{"formula": "Mg2Pb", "sg": "Pnma", "xc": "r2SCAN", "DOS(EF) [per eV per atom]": 0.23}
{"formula": "Mn3SiC", "sg": "Cmcm", "xc": "r2SCAN", "DOS(EF) [per eV per atom]": 0.35}
{"formula": "SrCa2Ag3", "sg": "P4/mmm", "xc": "r2SCAN", "DOS(EF) [per eV per atom]": 0.78}
{"formula": "LaCo5P2", "sg": "Immm", "xc": "r2SCAN", "DOS(EF) [per eV per atom]": 0.67}